compound & symmetry & method & result \\
\hline
PbPd$_{6}$Te$_{2}$ & I4mm & DFT (r2SCAN) & cell volume (Z = 2) 349.4 Å³ \\
Na2TaNbO6 & Fm-3m & DFT (PBE) & volume of the conventional unit cell (40 atoms) 502.5 Å³; volume per atom 12.56 Å³ \\
AlSiS & R$\bar{3}$m & MACE-MPA-0+D3(BJ) (machine-learned potential) & cell volume V (hexagonal axes) 364.5 Å³; number of atoms in the cell 18; volume per atom 20.25 Å³ \\
ZnCu$_{2}$Cl$_{4}$ & I$\bar{4}$2m & DFT (r2SCAN) & volume of the conventional unit cell 302.8 Å³; number of atoms in the cell 14 \\
TlRb$_{2}$PO$_{4}$ & Imm2 & MACE-MPA-0 (machine-learned potential) & unit-cell volume (16 atoms) 320.2 Å³ \\
Rb$_{2}$GeAs$_{2}$ & Ibam & PET-MAD-S 1.6 (machine-learned potential) & unit-cell volume (Z = 4) 676.9 Å³; volume per atom 33.85 Å³ \\
B2Al4N5P & P3m1 & revTPSS & volume of the unit cell (12 atoms) 123.8 Å³ \\
NiMn$_{2}$Sb$_{6}$ & P$\bar{3}$1m & DFT (r2SCAN) & conventional cell volume (9 atoms) 210.2 Å³ \\
C$_{10}$H$_{8}$As$_{3}$O$_{6}$Ta & C2 & rVV10 & cell volume 756.5 Å³; number of formula units Z 2 \\
In$_{2}$ZnTe$_{2}$Se$_{2}$ & C2 & DFT (PBEsol) & unit cell volume 416.8 Å³; number of formula units Z 2; volume per atom 29.77 Å³ \\
ZrZnCuIn & F-43m & rev-vdW-DF2 & unit cell volume (16 atoms) 278.6 Å³ \\
Ge$_{4}$Zn$_{2}$O$_{4}$BrCl$_{3}$ & P1 & r²SCAN+rVV10 & unit cell volume (14 atoms) 248.0 Å³ \\
HgTl$_{2}$I$_{2}$F$_{2}$ & C2/m & r²SCAN+rVV10 & unit cell volume (14 atoms) 388.9 Å³ \\
InNdSrO$_{4}$ & I4mm & DFT (r2SCAN) & unit cell volume 209.7 Å³; number of atoms in the cell 14 \\
sodium orthostannate (Na$_{4}$SnO$_{4}$) & P$\bar{1}$ & DFT (r2SCAN) & unit-cell volume 267.1 Å³; number of formula units Z 2 \\
BaCdBi2 & I4/mmm & r²SCAN+rVV10 & conventional cell volume (16 atoms) 534.9 Å³ \\
K$_{3}$Rb$_{3}$Te$_{2}$F$_{2}$ & Fmmm & r²SCAN+D3(BJ)-ATM & unit cell volume 1233 Å³; number of formula units Z 4; volume per atom 30.81 Å³ \\
Ta$_{2}$Bi$_{4}$PbO$_{11}$Te & P2/c & DFT (r2SCAN) & unit-cell volume (38 atoms) 593.9 Å³ \\
GaNiFeMn & F$\bar{4}$3m & DFT-LDA & unit-cell volume 175.7 Å³; number of atoms in the cell 16 \\
Bi$_{3}$O$_{2}$F$_{5}$ & Pnma & DFT (r2SCAN) & unit cell volume 588.0 Å³; number of atoms in the cell 40; volume per atom 14.70 Å³ \\
PtTa & Cmcm & HSE12s & cell volume (8 atoms) 131.8 Å³; volume per atom 16.48 Å³ \\
SnAlAgTe$_{4}$ & I$\bar{4}$ & hybrid DFT (HSE06) & conventional cell volume (Z = 2) 475.4 Å³ \\
cementite-type Pd$_{3}$Si & - & SCAN & cell volume 228.3 Å³; number of atoms in the cell 16 \\
PbHgF3 & P-3m1 & hybrid DFT (HSE06) & unit cell volume 193.8 Å³; number of formula units Z 2 \\